compound & symmetry & theory & avg. Bader vol. (Ti) [Å3] & avg. Bader vol. (Fe) [Å3] & avg. Bader vol. (Si) [Å3] \\
\hline
TiFe3Si2 & P-3m1 & r²SCAN & 8.3 & 11.5 & 11.2 \\